ZrSc₁₄Y (P4/mmm) by DFT (r2SCAN) => ΔHf 0.08 eV atom⁻¹
ZrNpSrO₆ (P3̄1c) by r2SCAN+U => ΔHf -3.34 eV atom⁻¹
PtPdGe₂ (Pmc2₁) by DFT (r2SCAN) => ΔHf -0.45 eV atom⁻¹
Zn₃Zr₃C (Fd3̄m) by DFT (r2SCAN) => ΔHf -0.56 eV atom⁻¹